Computed values

compound & space group & system & experiment & functional & remark & result \\
\hline
Be2RbF5 & C2, No. 5 & - & Be2RbF5 (phase not stated): refractive index = 1.332 (mean index) & r2SCAN meta-GGA & - & high-frequency relative permittivity 1.84; ionic permittivity 2.67; n 1.36; Δn 0.007; below-gap reflectance 0.023; high-frequency polarizability α∞ 5.87 Å³ per formula unit \\
W3Y2Si4 & P21/c, No. 14 & - & - & r2SCAN meta-GGA & - & N(EF) with SOC 0.27 per eV per atom; cohesive energy with SOC 6.03 eV per atom \\
cinnabar-type HgSe & P3221 & electrons & - & HSE06+SOC & - & maximum power factor divided by relaxation time at room temperature with a Seebeck coefficient magnitude of at least 100 μV/K 3.2 ×10¹⁰ W/(m K² s); maximum power factor divided by relaxation time at 600 K with a Seebeck coefficient magnitude of at least 100 μV/K 8.4 ×10¹⁰ W/(m K² s); maximum power factor divided by relaxation time at 900 K with a Seebeck coefficient magnitude of at least 100 μV/K 20 ×10¹⁰ W/(m K² s) \\
CuMgS2O8 & P21/c, No. 14 & - & - & r2SCAN meta-GGA & - & B/G ratio 1.52; longitudinal wave velocity 6.10 km/s; transverse sound velocity 3.61 km/s; mean sound velocity vm 4.00 km/s; Debye characteristic temperature 527 K; minimum lattice thermal conductivity 1.5 W/(m K) \\
CaCo4Sb12 & Im-3 & - & - & r2SCAN meta-GGA & - & E_f -0.20 eV per atom \\
Pt4TiPd3Si2Ge2 & I4mm & - & - & MVS & - & density of states N(E) averaged over approximately EF ± 0.4 eV 0.436 states/eV per atom \\
Nb3PtN & Cmcm & - & - & r2SCAN meta-GGA & - & ρ × λ (worst axis) 20.2 ×10⁻¹⁶ Ω m² \\
non-crystalline Ta0.6Ti0.4O2.3 & - & - & - & r2SCAN+rVV10 & a learned potential made the glass & Cahill-Pohl minimum thermal conductivity at room temperature 0.91 W/(m K); high-temperature minimum thermal conductivity (Cahill model) 1.0 W/(m K); longitudinal sound velocity 4.75 km/s; transverse acoustic velocity 2.54 km/s \\
pyrochlore Sn2Sm2O7 & - & - & - & HSE06 hybrid DFT & - & high-frequency relative permittivity 3.92; n 1.98; Δn 0.000; below-gap reflectance 0.108; high-frequency polarizability α∞ 17.2 Å³ per formula unit \\
Mg6GeO8 & Fm-3m, No. 225 & at 12 GPa & - & G0W0+BSE & - & n(589 nm) with excitonic effects 1.724 \\
Sn4Cs3Cl12 & Im-3m, No. 229 & - & - & r2SCAN+rVV10 & - & unscreened plasma frequency 2.17 eV; RMS Fermi velocity 7.13 ×10⁵ m/s; electrical resistivity times electron MFP 76.6 ×10⁻¹⁶ Ω m² \\
Sr2AuO2Br & R-3m & on the lattice of Sr2AgO2Br & - & DFT (PBEsol) & - & static dielectric constant κ 8.5 \\
LaRuIrAsSi & P4mm & 1 + 1 superlattice & - & HSE12s+SOC & - & computed energy band gap 0.00 eV \\
Ag(001) on LaOBr(001) & - & - & - & r2SCAN+rVV10 & this method failed a lab check: a work of adhesion's change between two substrates & work of interfacial separation per unit area 0.40 J/m^2; work of adhesion Wad (at most 2γ_metal) 0.40 J/m^2; angle of contact 134 ° \\
kesterite ZnAg2GeSe4 & - & v_Ge center, at the allowed chemical potentials that minimize its formation energy & - & r2SCAN with HSE06 band edges & further charges may be stable & defect formation energy E^f for a mid-gap Fermi level 2.19 eV \\
Ba2N & P-3m1, No. 164 & - & - & r2SCAN+rVV10 & - & interstitial electron count per f.u. 0.09 \\
AlInSeS2 & Cmc21, No. 36 & - & - & r2SCAN and r2SCAN+rVV10 & - & largest component of the Pockels tensor 2.40 pm/V; (n³r)_max 28.5 pm/V; maximum electro-optic figure of merit n³r/ε (ε along the field) 2.35 pm/V \\
GaAg2Au2 & P4/mbm, No. 127 & ε_[110] = -1%, uniaxial & - & MACE-MPA-0 (machine-learned potential) & - & V/N 19.2 Å^3/atom \\
P63/mmc Hf(0001) on I-42d ZnGeAs2(101) & - & - & - & r2SCAN+rVV10 with HSE06 band edges & this method failed a lab check: a barrier's change between two metals on one substrate & electron barrier height 0.44 eV; hole barrier height 0.58 eV \\
2H-NiBaO3 & P63/mmc, No. 194 & v_Ni center, at the allowed chemical potentials that minimize its formation energy & - & r2SCAN with HSE06 band edges & - & charge-state +1 formation energy (EF at the VB maximum) 3.52 eV; charge-state 0 formation energy (EF at the VB maximum) 4.75 eV; charge-state -1 formation energy (EF at the VB maximum) 6.28 eV; charge-state -4 formation energy (EF at the VB maximum) 12.06 eV \\
PtLiH & P4/mmm, No. 123 & - & - & HSE06 hybrid DFT & - & computed energy band gap 0.00 eV \\
MoGdN3 & C2/c, No. 15 & - & - & HSE06 hybrid DFT & - & computed energy band gap 2.94 eV \\
Nb2Li8O9 & P-1, No. 2 & Ti_Nb center, crystallographic site 2i, (x, y, z) = (0.14, 0.12, 0.86) & - & HSE06 hybrid DFT & - & (+1/-1) charge transition level above the VBM 1.22 eV; (+1/-1) charge transition level below the CBM 3.72 eV \\
La3Mg2In3 & Immm & - & - & r2SCAN meta-GGA & - & EFG Vzz (Mg) -0.26 ×10²¹ V/m²; Mg-site field-gradient asymmetry parameter 0.07; magnitude of the Mg quadrupole coupling constant 1.25 MHz; highest pure quadrupole resonance frequency of magnesium 0.374 MHz \\
Zn4Au4Sr3 & Immm, No. 71 & - & - & r2SCAN meta-GGA & - & density of states at the Fermi energy 0.49 per eV per atom \\
Au2Ag3 & Immm & - & - & HSE06 hybrid DFT & - & E_f -0.06 eV per atom \\
Bi2Se2S & R3m, No. 160 & - & - & r2SCAN+SOC & - & spin-splitting energy ΔE (VB) 41 meV; valence-band spin-splitting constant 0.97 eV Å; CB spin splitting 52 meV; spin-splitting coefficient αCB 1.4 eV Å \\
Mo2O3 & R-3c, No. 167 & - & - & r2SCAN+U & - & Mo–O nearest-neighbor distance 2.11 Å \\
FrScTe2 & P63/mmc & - & - & HSE06 hybrid DFT & - & lowest optical-branch frequency at the BZ center (negative for an imaginary mode) 28.85 cm⁻¹ \\
Ge2B2O5 & P1, No. 1 & - & - & r2SCAN meta-GGA & - & vibrational Helmholtz free energy at 50 K 97 meV per atom; vibrational Helmholtz free energy at 100 K 95 meV per atom; vibrational Helmholtz free energy at 200 K 88 meV per atom; vibrational Helmholtz free energy at 298 K 74 meV per atom; vibrational Helmholtz free energy at 600 K 3 meV per atom; vibrational Helmholtz free energy at 1000 K -142 meV per atom \\
GaAsP (P fraction 0.75)/Al0.125Ga0.875As0.5P0.5 heterojunction (substrate: GaAs0.25P0.75(110)) & - & - & - & HSE06+SOC & - & conduction-band offset (Al0.125Ga0.875As0.5P0.5 minus GaAs0.25P0.75) -0.082 eV; valence-band offset (GaAs0.25P0.75 minus Al0.125Ga0.875As0.5P0.5) -0.119 eV; computed bandgap of GaAs0.25P0.75 2.094 eV; computed bandgap of Al0.125Ga0.875As0.5P0.5 1.892 eV \\
IOF3 & P212121 & - & - & r2SCAN+rVV10 & - & vibrational Helmholtz free energy at 50 K 54 meV per atom; vibrational Helmholtz free energy at 100 K 51 meV per atom; vibrational Helmholtz free energy at 200 K 36 meV per atom; vibrational Helmholtz free energy at 298 K 12 meV per atom; vibrational Helmholtz free energy at 600 K -98 meV per atom; vibrational Helmholtz free energy at 1000 K -301 meV per atom \\